Simulation summary

compound & symmetry & theory & VB1–VB2 splitting [eV] \\
\hline
Ba3Sn2P4 & C2/c & r²SCAN+rVV10 & 0.28 \\
trigonal Cu$_3$CsS$_2$ & P-3m1 & r²SCAN+rVV10 & 0.00 \\
triclinic NaTmSe$_2$O$_8$ & P-1 & r2SCAN & 0.17 \\
cubic InNaFr$_2$Br$_6$ & Fm-3m & r²SCAN+rVV10 & 0.00 \\
monoclinic LaS$_2$H & P2$_1$/m & r2SCAN & 0.14 \\
CdSbO2I & P21/m & r2SCAN & 0.54 \\
tetragonal CaAtF & P4/nmm & r²SCAN+rVV10 & 0.00 \\
Bi2Sn6Se9 & Cmcm & r²SCAN+rVV10 & 0.00 \\
monoclinic Zr$_2$P$_2$O$_{12}$Se & Cc & r2SCAN & 0.07 \\
rhombohedral Ni$_2$KS$_3$ & R-3m & r2SCAN & 0.00 \\
rhombohedral RhPrBa$_3$O$_6$ & R-3c & r2SCAN & 0.00 \\
rhombohedral LaAsO$_3$ & R3m & r2SCAN & 0.19 \\
trigonal ZrKCsCl$_6$ & P-31c & r²SCAN+rVV10 & 0.00 \\
monoclinic WYN$_3$ & C2/c & r2SCAN & 0.10 \\
monoclinic Pr$_2$SbO$_5$F & P2$_1$/c & r2SCAN & 0.00 \\
B & Pnnm & r2SCAN & 0.13 \\
monoclinic Pb$_2$KBr$_5$ & P2$_1$/c & r²SCAN+rVV10 & 0.01 \\
trigonal CdLiSBr & P3m1 & r²SCAN+rVV10 & 0.00 \\
monoclinic NaK$_3$Rb$_2$F$_6$ & C2/m & r2SCAN & 0.00 \\
monoclinic Tb$_2$PrK$_3$Se$_6$ & C2/m & r²SCAN+rVV10 & 0.00 \\
tetragonal CdO (cadmium oxide) & P4$_2$/mnm & r2SCAN & 0.11 \\
orthorhombic SnBa$_2$S$_4$ & Ama2 & r²SCAN+rVV10 & 0.00 \\
Ga3AsTe3 & Pmn21 & r²SCAN+rVV10 & 0.03 \\
Ca4CdO5 & C2/m & r2SCAN & 0.00 \\